Calculated properties

rSCAN predicts that WIr₂Ga intermetallic (space group P4/mmm, #123) (remark: doubtful: it includes the strain energy of another functional's geometry) has a formation enthalpy of -0.41 eV per atom.
r2SCAN+rVV10 gives barium lanthanum bismuth sulfide (BaLaBi₂S₆) (space group P2₁/c, #14) a formation enthalpy of -1.42 eV per atom.
r2SCAN+rVV10 predicts that Cs2TbDyS4 (space group P-3m1) has a formation enthalpy of -2.18 eV per atom.
r2SCAN+U predicts that CoGeIrO6 (space group P-31c) has a formation enthalpy of -1.25 eV per atom.
PET-OMAD-S (machine-learned potential) predicts that calcium zinc antimonide (CaZnSb₂) (space group I4/mmm, #139) has a formation enthalpy of -0.53 eV per atom.
r2SCAN meta-GGA predicts that Zr₃Cu₂ intermetallic (space group I4/mmm, #139) has a formation enthalpy of -0.08 eV per atom.
r2SCAN meta-GGA predicts that Cs2SrSiS4 (space group I-42m) has a formation enthalpy of -1.49 eV per atom.
PET-MAD-S 1.6+D3(BJ) (machine-learned potential) gives ScClBr2 (space group C2/m) a formation enthalpy of -2.29 eV per atom.
r2SCAN+rVV10 gives rubidium scandium tin sulfide (Rb₂Sc₂SnS₆) (space group C2/m, #12) a formation enthalpy of -1.63 eV per atom.
rev-vdW-DF2 gives an atomically thin sheet of Ge₂SeTe a formation enthalpy of -0.03 eV per atom.
DFT (PBEsol) gives Ti₂CN (space group Pmma, #51) a formation enthalpy of -1.28 eV per atom.
r2SCAN+rVV10 gives Ba₂PaSe₂S₂ (space group I4/mmm, #139) a formation enthalpy of -2.14 eV per atom.